First-principles data

| crystal | symmetry | functional | remark | result |
|---|---|---|---|---|
| cubic RhZrLiGe | #216 | PET-OMAD-S (machine-learned potential) | - | cell volume (16 atoms) 237.4 Å³ |
| tetragonal chromium niobate | #119 | r²SCAN | - | unit-cell volume (Z = 2) 143.9 Å³ |
| hexagonal-diamond germanium | #194 | GFN1-xTB (tight binding) | - | conventional cell volume 97.39 Å³; number of atoms in the cell 4; volume per atom 24.35 Å³ |
| orthorhombic TiGe2O6 | #21 | PBEsol | - | unit-cell volume 318.4 Å³; number of atoms in the cell 18 |
| tetragonal cesium lead tribromide | #140 | PET-MAD-S 1.6 (machine-learned potential) | - | volume of the unit cell (Z = 4) 812.9 Å³ |
| tetragonal V2TaTiGe2 | #99 | PBEsol | - | unit cell volume (Z = 1) 89.13 Å³; volume per atom 14.86 Å³ |
| tetragonal BeSiAs2 | #115 | r²SCAN | - | volume of the unit cell (4 atoms) 75.68 Å³; volume per atom 18.92 Å³ |
| tetragonal ordered ZnS0.2Te0.8 | #139 | PBE | doubtful | volume of the conventional unit cell (20 atoms) 486.4 Å³ |
| orthorhombic barium orthosilicate | - | r²SCAN | - | volume of the conventional unit cell (Z = 4) 447.7 Å³ |
| tetragonal UCr2O6 | #136 | r2SCAN+U | - | unit-cell volume (18 atoms) 205.4 Å³ |
| cubic MnTa | #221 | PBEsol | - | unit cell volume 27.71 Å³; number of atoms in the cell 2 |
| monoclinic ordered Hf2.5Zr1.5N | #12 | r²SCAN | - | conventional cell volume (40 atoms) 750.8 Å³ |
| CsLi5S3 | Cmcm | r²SCAN | - | unit cell volume 662.0 Å³; number of atoms in the cell 36; volume per atom 18.39 Å³ |
| trigonal Ti4CO2 | #164 | r2SCAN+rVV10 | - | unit cell volume (7 atoms) 77.91 Å³ |
| Sn2CdHgSe4 | Pm | BEEF-vdW | - | volume of the conventional unit cell 277.1 Å³; number of formula units Z 1 |
| wurtzite SiGe | P63mc | GFN1-xTB (tight binding) | - | conventional cell volume 92.64 Å³; number of formula units Z 2 |
| GeTaCSn | P3m1 | PBEsol | - | unit-cell volume (Z = 1) 72.03 Å³; volume per atom 18.01 Å³ |
| cubic potassium hexafluoroniobate | #225 | r²SCAN | - | conventional cell volume 753.9 Å³; number of formula units Z 4 |
| tetragonal ordered Ba0.5Ca0.5TiO3 | #123 | HSE06 | - | volume of the unit cell (10 atoms) 119.6 Å³ |
| tetragonal zinc tin antimonide | #115 | LDA | - | unit-cell volume 120.3 Å³; number of atoms in the cell 4 |
| BeAg2SiTe4 | I-4 | PET-OMat-S (machine-learned potential) | - | conventional cell volume 457.8 Å³; number of formula units Z 2; volume per atom 28.61 Å³ |
| trigonal AuPt | #156 | r²SCAN | - | unit cell volume (8 atoms) 131.0 Å³ |
| triclinic ordered Sr0.5Ca0.5Ti2O5 | #1 | r²SCAN | - | unit cell volume 208.3 Å³; number of atoms in the cell 16; volume per atom 13.02 Å³ |
| orthorhombic W5Ti3 | #25 | PBEsol | - | unit cell volume 127.2 Å³; number of formula units Z 1 |
| Ti2IrRh5 | I4/mmm | PBEsol | - | cell volume V (16 atoms) 220.6 Å³ |
| NbMo4B5 | I41/a | r²SCAN | - | cell volume 840.0 Å³; number of formula units Z 8 |
| monoclinic Ir2Pd2S5 | #7 | r2SCAN+rVV10 | - | volume of the conventional unit cell (72 atoms) 1176 Å³; volume per atom 16.34 Å³ |
| hexagonal Li2SeO | #186 | LDA | - | volume of the unit cell 99.66 Å³; number of atoms in the cell 8 |
| monoclinic CoFe2Au6Zr3 | #12 | r²SCAN | - | volume of the conventional unit cell 392.8 Å³; number of formula units Z 2 |
| cubic tellurium | #221 | PBEsol | - | cell volume (1 atom) 31.07 Å³ |
| Pd2Ga2Ge | P-3m1 | PBEsol | - | unit cell volume (Z = 1) 81.53 Å³ |
| monoclinic AlIn5Lu6O18 | #8 | r2SCANh | - | unit cell volume 782.4 Å³; number of atoms in the cell 60 |